Computed values

| crystal | symmetry | system | theory | remark | result |
|---|---|---|---|---|---|
| Y4Ni10Ga21 | C2/m | - | DFT-r2SCAN | - | bulk modulus 118 GPa |
| La2Sb | I4/mmm | (105) surface | r²SCAN+rVV10 | - | work function 2.96 eV |
| an amorphous solid of 77.6% SiO2, 22.4% Na2O by moles | - | - | r²SCAN+rVV10 | a learned potential made the glass | electronic dielectric constant 2.19; static dielectric constant 5.70 |
| AlSCl | Pca2_1 | - | r²SCAN+rVV10 | - | hole mass (along a) 2.7 m_e; hole mass (along c) 3.8 m_e; hole mass (along b) 6.2 m_e |
| Pd6ZnSi | I4/mmm | - | DFT-r2SCAN | - | plasma frequency 5.62 eV; rms Fermi velocity 6.09 ×10⁵ m/s; resistivity times mean free path 10.4 ×10⁻¹⁶ Ω m²; lowest plasma frequency 5.56 eV; highest plasma frequency 5.65 eV; resistivity times mean free path along best axis 9.67 ×10⁻¹⁶ Ω m² |
| In0.4375Ga0.5625As0.8125P0.1875/InP on InP(001) | - | - | HSE06+SOC | - | electron barrier from the first layer into the second 0.205 eV; hole barrier from the first layer into the second 0.424 eV; theoretical first layer's gap 0.755 eV; theoretical second layer's gap 1.384 eV |
| Pd2ZnAl6 | C2/m | - | DFT-r2SCAN | - | absorption of a small sphere in water (400 to 700 nm) 12 μm²/μm³; absorption of a small sphere in water (700 to 1350 nm) 2.3 μm²/μm³ |
| Ni5GaAl2 | I4/mmm | - | DFT-r2SCAN | - | nearest neighbours (Ni–Al) 2.42 Å; nearest neighbours (Ni–Ga) 2.46 Å; nearest neighbours (Ni–Ni) 2.46 Å |
| K2Np(PO4)2 | P-3 | - | r²SCAN shifted to the HSE06 gap | - | refractive index at 589 nm (across c) 1.60; refractive index at 589 nm (along c) 1.61 |
| hexagonal MnSb | - | (0001) facet, outermost layer a half layer of Mn, subsurface Sb | DFT-r2SCAN | - | work function 3.78 eV |
| CaAgBi | P6_3mc | at 300 kelvin | r²SCAN+rVV10 | - | frequency below which heat is carried in 100 nm grains (50%) 41 cm-1; frequency below which heat is carried in 100 nm grains (90%) 153 cm-1 |
| InGaN2 | I-42d | - | r²SCAN+SOC | The undoped crystal's own electrons and holes change the coefficient by 10 μV/K or more up to 10¹⁹ per cm³ at 900 K, and the second set's often at heavier doping and lower temperature too. Those values hang on the gap, and on giving electrons and holes the same relaxation time. r2SCAN usually makes a gap too narrow. HSE06 gives these bands a gap of 1.50 eV | undoped Seebeck coefficient (600 K) -492 μV/K; undoped Seebeck coefficient (900 K) -307 μV/K |
| BaRuCuGe2 | I-4m2 | - | DFT-HSE06 | - | formation energy -0.36 eV/atom |
| Ca4PdAgAu2 | R-3m | - | DFT-r2SCAN | - | permittivity at 633 nm (ε1) -9.0; permittivity at 633 nm (ε2) 11 |
| SrSi(BO3)2 | R-3 | at 300 kelvin | DFT-r2SCAN | - | lattice thermal conductivity within one 100 nm grain (a) 9.7 W/(m K); lattice thermal conductivity within one 100 nm grain (b) 9.7 W/(m K); lattice thermal conductivity within one 100 nm grain (c) 3.4 W/(m K) |
| BaBi2O4 | R-3m | - | vdW-DF2 | doubtful | electron effective mass 4.77 m_e |